Task: estimate the r²SCAN result for La2Pt6Si [No. 164].
Answer: Fermi-level density of states g(EF) in the presence of SOC 0.39 per eV per atom and cohesive energy per atom with spin-orbit coupling (SOC) 5.84 eV/atom

Task: estimate the r²SCAN+rVV10 result for I4mm BaSrTi2O6(110) [perovskite (100)] on R-3m NaTmS2(10-14).
Answer: separation work 1.75 J m⁻², shortest distance across the interface 2.36 Å and interface dipole -0.307 eV

Task: estimate the PBEsol+SOC result for ScSb2 [No. 129] (on the lattice of USb2).
Answer: density of states within about 0.4 eV of the Fermi energy 0.726 states/eV per atom

Q: What does r²SCAN, for the best-conducting or the mean polarisation give for iridium ditelluride [No. 2] (remark: above a zero of ε1 at 0.83 eV that is too damped to count)?
A: The energy of the lowest-lying plasmon mode for the most conducting or the mean polarization is 19.96 eV.